At the r2SCAN+rVV10 level, a film of AlInAs2(112) [zincblende (110)] on CdGeAs2(110), coincidence cell 3 (remark: not checked against measurements) shows a valence band offset (AlInAs2 relative to CdGeAs2) of -0.19 eV and a conduction band offset (AlInAs2 relative to CdGeAs2) of 0.82 eV. At the DFT (r2SCAN) level, TiFeP in P-62m shows an average QTAIM atomic volume of Ti of 9.3 Å^3, an average QTAIM atomic volume of Fe of 11.6 Å^3 and an average QTAIM atomic volume of P of 16.7 Å^3. At the r2SCAN+rVV10 level, BiGaTe in Pm (at 600 K) shows a median group speed of heat-carrying modes in the direction of best heat conduction of 1.1 km/s and a τ_median of heat carriers along the axis of largest κ of 11 ps. According to r2SCAN+rVV10, La6TeBr8 in R-3 has an imaginary dielectric function ε2 (interband only) at 0.5 eV of 22, an imaginary dielectric function ε2 (interband only) at 0.75 eV of 7.3, an imaginary dielectric function ε2 (interband only) at 1 eV of 4.9, an imaginary dielectric function ε2 (interband only) at 1.25 eV of 7.3, an imaginary dielectric function ε2 (interband only) at 1.5 eV of 9.5 and an imaginary dielectric function ε2 (interband only) at 2 eV of 8.8. At the r2SCAN+U level, CoPtGa2O6 in Pbcn shows a cell volume per atom of 11 Å3/atom. At the r2SCAN+rVV10 with HSE06 band edges level, Se on As's site in ScAsS3 in Pnma shows an unpaired-spin count for q = +1 of 0.00, an unpaired-spin count for q = 0 of 1 and an unpaired-spin count for q = -1 of 0.00. According to r2SCAN and HSE06, Sr2Cu(OH)6 (strontium hexahydroxocuprate(II)) in P21/c has a high-frequency relative permittivity of 2.93, an ionic dielectric constant of 8.25, an index of refraction (n) of 1.71, an optical birefringence of 0.034, a R (below Eg) of 0.069 and a high-frequency polarizability α∞ of 13.3 Å³ per formula unit. According to r2SCAN with HSE06 band edges, aluminum on the magnesium site in Mg2GeSe4 in Pnma (site 4a at 0 0 0, in the growth that favours it most) has a formation energy in the +1 charge state with the Fermi level at the valence band maximum of -0.89 eV and a formation energy in the -1 charge state with the Fermi level at the valence band maximum of 3.52 eV. According to r2SCAN+rVV10, C5H6N2 in P212121 has a ΔE_hull of 154 meV per atom, an atomisation energy per atom of 4.85 eV atom⁻¹ and a mass per unit volume of 1.39 g/cc. At the DFT (r2SCAN) level, Sc5Ir4Sn in P4/mmm shows a plasma frequency of 3.70 eV, a root-mean-square Fermi velocity of 6.33 ×10⁵ m/s, a ρλ of 24.0 ×10⁻¹⁶ Ω m², a plasma frequency along the direction where it is lowest of 3.53 eV, a maximum plasma frequency of 3.78 eV and a resistivity–mean free path product along the best axis of 22.9 ×10⁻¹⁶ Ω m². According to DFT (r2SCAN), Sc2In2O in R-3m has an enthalpy of formation of -1.5 eV atom⁻¹. According to DFT (r2SCAN), La2Ni3InSi4 in P-4m2 has an unscreened free-electron (Drude) plasma energy of 4.05 eV, a lowest bare plasma energy over all polarisations of 2.20 eV, a lowest plasmon energy ħω_pl of 15.15 eV, a solar absorptance at zero transmittance of 48 %, a VLT (10 nm film) of 27 % and a spectral width of the hyperbolic regime of 0.00 eV. At the DFT (r2SCAN) level, Mn2Ni3Ge in R-3m shows a maximum spin moment within an atomic sphere of 4.02 μB. At the r2SCAN+U level, Li2FeV(P2O7)2 in P1 shows an E_VBM − E_VBM(opposite spin) of 1.61 eV and an opposite-spin CBM relative to the overall CBM of 1.63 eV. According to DFT (r2SCAN), CeBS3 (cerium thioborate) in Pna21 has an enthalpy of formation of -1.5 eV atom⁻¹. According to r2SCAN+rVV10, the (0001) facet of TlInSe2 (thallium indium diselenide) in R-3m has a surface IP of 4.2 eV. At the DFT (r2SCAN) level, Ce2WN4 in I4/mmm shows an elastic constant C11 of 406 GPa, an elastic constant C12 of 92.9 GPa, an elastic constant C13 of 117 GPa, an elastic constant C33 of 361 GPa, an elastic constant C44 of 99.0 GPa and an elastic constant C66 of 80.1 GPa. At the vdW-DF2 level, the (100) facet of ZrPd7As2 in I4/mmm (4.0 Å film) (remark: doubtful) shows a density of states within about 0.2 eV of the Fermi energy of 0.558 states/eV per atom. According to hybrid DFT (HSE06), C10H16MoN6 in P-1 has a calculated E_gap of 2.1 eV. At the DFT (r2SCAN) level, BaPuO2N in P4/mmm shows a ΔE_hull of 51 meV per atom, an atomisation energy per atom of 5.68 eV atom⁻¹, a mass per unit volume of 8.68 g/cc and a formation energy per atom including spin-orbit coupling of -2.574 eV atom⁻¹. At the r2SCAN+U level, LiNiCoF6 in P42nm shows a cell volume per atom of 11 Å3/atom. According to r2SCAN+rVV10, Co(ClO4)2 (cobalt(II) perchlorate) in R-3 has a TMF of 7.4 K and a Curie-Weiss temperature θCW of 7.4 K. According to r2SCAN-L, Cu2GeS2Te in Imm2 (+1% uniaxial strain along [010]) has an elastic strain energy of -0.907 meV per atom and a uniaxial stress (+ tensile, − compressive) of 0.840 GPa. According to hybrid DFT (HSE06), LaTa2Si2 in I4/mmm has a density of states within about 0.2 eV of the Fermi energy of 0.235 states/eV per atom. According to DFT (r2SCAN), FePdOTe in P4/nmm (at 300 K) (remark: metallic, and in good metals electrons carry most of the heat; the lattice part leaves out scattering by electrons, so may be too high) has an intragranular κ_lat along the a axis (grain size 100 nm) of 4.0 W/(m·K), a lattice thermal conductivity κL of an individual 100 nm crystallite along the b axis of 4.0 W/(m·K) and a κL ∥ c (within one 100 nm grain) of 1.0 W/(m·K). According to hybrid DFT (HSE06), ScNiRhSn in F-43m has a calculated E_gap of 0.0 eV. According to r2SCAN+U, TlAc2CoO6 in P4mm has a ΔE_hull of 126 meV per atom, a mass per unit volume of 8.75 g/cc and a formation energy per atom including spin-orbit coupling of -2.294 eV atom⁻¹. At the DFT (PBEsol) level, a neutral zinc vacancy (next to 2 Ta and 10 Zn) in TaZn7 in Fm-3m (32-atom cell) shows a density of states within about 0.4 eV of the Fermi energy of 0.404 states/eV per atom. At the DFT (r2SCAN) level, NaMnSb in P4/nmm shows a specific heat at constant volume at 298 K of 0.361 J/(g K). According to DFT (r2SCAN), C15 SrPd2 has a Pd–Pd nearest-neighbor distance of 2.78 Å and a shortest Sr–Pd bond length of 3.26 Å. At the hybrid DFT (HSE06) level, Sr2CuAl in R3m shows a cell volume per atom of 35 Å3/atom. At the r2SCAN+rVV10 level, NaBBr3 in P21/c shows a ΔE_hull of 44 meV per atom, an atomisation energy per atom of 3.37 eV atom⁻¹ and a mass per unit volume of 3.75 g/cc.